Computed values

r2SCAN+rVV10 run on Rb3La2NpTe6 in C2/m finished: effective density of valence states at 300 K = 2.2e+19 per cm³, distance to the next valence band of its spin = 0.18 eV, distance to the valence top of the other spin = 0.67 eV
DFT (r2SCAN) run on MgTaTeO6 in P-31c finished: mean Bader charge (Mg) = 1.79 e, mean Bader charge (Ta) = 2.95 e, mean Bader charge (Te) = 2.86 e, mean Bader charge (O) = -1.27 e
DFT (r2SCAN) run on FeCo6Al5 in Cmmm finished: plasma frequency = 3.52 eV, rms Fermi velocity = 4.21 ×10⁵ m/s, resistivity times mean free path = 17.5 ×10⁻¹⁶ Ω m², lowest plasma frequency = 1.57 eV, highest plasma frequency = 4.31 eV, resistivity times mean free path along best axis = 11.9 ×10⁻¹⁶ Ω m²
r2SCAN+U run on CsNpTaO6 in Imma finished: electrons per atom (filled shells, Cs 5p) = 6.0, band centre from the valence band top (filled shells, Cs 5p) = -6.47 eV, electrons per atom (filled shells, Np 6d) = 1.6, band centre from the valence band top (filled shells, Np 6d) = -3.29 eV, electrons per atom (filled shells, Np 5f) = 3.5, band centre from the valence band top (filled shells, Np 5f) = -1.48 eV
DFT (r2SCAN) run on BaP3 in C2/m, at 300 K finished: lattice thermal conductivity (a) = 4.3 W/(m K), lattice thermal conductivity (b) = 2.8 W/(m K), lattice thermal conductivity (c) = 2.4 W/(m K)
DFT (r2SCAN) run on Sc4Pd7Ge6 in Im-3m finished: wavelength (dip in reflectance) = 460 nm, reflectance (dip in reflectance) = 42 %
DFT (r2SCAN) run on TaNb6 in I4/mmm finished: colour CIELAB (L*) = 77, colour CIELAB (a*) = 2, colour CIELAB (b*) = -3, colour CIELAB (C*) = 4
DFT (r2SCAN) run on Y4PdC2 in Cmcm finished: plasma frequency = 1.82 eV, rms Fermi velocity = 1.97 ×10⁵ m/s, resistivity times mean free path = 34.4 ×10⁻¹⁶ Ω m², lowest plasma frequency = 1.44 eV, highest plasma frequency = 2.26 eV, resistivity times mean free path along best axis = 24.9 ×10⁻¹⁶ Ω m²
hybrid DFT (HSE06) run on RhSb in P63/mmc finished: computed band gap with spin-orbit coupling = 0.00 eV
DFT (r2SCAN) run on Cu2GaBSe4 in I-4, 300 K finished: median free path (heat carriers) = 120 nm, median speed (heat carriers) = 2.5 km/s, median lifetime (heat carriers) = 43 ps
r2SCAN + SOC run on Se in C2221, electron transport finished: Seebeck coefficient at 600 K (doping 1e+18 per cm³) = -715 μV/K, Seebeck coefficient at 600 K (doping 1e+19 per cm³) = -518 μV/K, Seebeck coefficient at 600 K (doping 1e+20 per cm³) = -324 μV/K, Seebeck coefficient at 600 K (doping 1e+21 per cm³) = -151 μV/K
DFT (r2SCAN) run on Tl2TiW3O12 in R-3m finished: electron mass (in the ab plane) = 0.93 m_e, electron mass (along c) = 10 m_e